Crystal  Space group  Functional  Remark  Result
Cr1 H1 O5 S1  C2/c, #15  r2SCAN  -  magnetic moment per formula unit 0.00 μB
F6 K3 Ni1  P-1, #2  PBE+U  another spin order may be lower  net moment per formula unit 3.0 μB
Br1 Ca1 Np1 O2  P2_1/m, #11  r2SCAN  -  total magnetic moment per formula unit 0.00 μB
orthoferrite TbFeO3  -  revPBE+D3  in its own antiferromagnetic order; 4f moments left out  net magnetic moment 0.00 μB per formula unit
Al2 Ba1 Pt2  I4/mmm, #139  PBEsol  -  total spin moment per formula unit 0.00 μB
Cd1 S1 Se1 Zn1  R3m, #160  r²SCAN+rVV10  -  net magnetic moment 0.00 μB per formula unit
L12 TaRh3  Pm-3m, #221  r2SCAN  -  magnetic moment 0.00 μB per formula unit
Al1 Co1  P2/m, #10  PBEsol  -  magnetic moment 0.34 μB/formula unit
CaMnSb2  P4/nmm  mBEEF  not the ground state  net magnetic moment 3.81 μB/formula unit
Cu3 Hf1 O5  P1, #1  r2SCAN  -  total magnetic moment 0.00 μB per formula unit
Al1 Au1 S2  P3m1, #156  r2SCAN  -  total magnetic moment 0.00 μB per formula unit
Co1 Ge3 La3  Imm2, #44  r2SCAN  -  total magnetic moment 0.30 μB/formula unit
Au1 F6 Ir1  P-1, #2  r2SCAN  -  magnetic moment per formula unit 2.0 μB
Ba3 Mn1 Nb2 O9  P-3m1, #164  PBE  -  net magnetic moment 0.00 μB/formula unit
ReW3S6Se2  P3m1  HSE06  another spin order may be lower  total moment μ_tot 0.89 μB per formula unit
LaZnIn  P63mc  r2SCAN  -  net moment 0.00 μB/formula unit
Ba4 Cd3 Mo4 O24 Sr5  P-1, #2  r2SCAN  -  total magnetic moment 0.00 μB per formula unit
SmPaO4  P4/mmm  HSE06  4f moments left out  magnetic moment 0.00 μB/formula unit
F6 Hg1 Si1  R-3, #148  r2SCAN  -  magnetic moment 0.00 μB/formula unit
Cs5 P2 Sb1 Sn1  Pnma, #62  r²SCAN+rVV10  -  total moment μ_tot 0.00 μB per formula unit
Pb7 Pd1  I4/m, #87  r2SCAN  -  total spin moment 0.00 μB/formula unit
CrFeIr2  P4/mmm  r2SCAN  -  magnetic moment per formula unit 0.00 μB
Br1 S4 Th1 Y1  Pmm2, #25  rev-vdW-DF2  -  total spin moment 0.00 μB/formula unit
Fe2 Se2 Tl1  I4/mmm, #139  r²SCAN-L  -  net magnetisation per formula unit 5.72 Bohr magnetons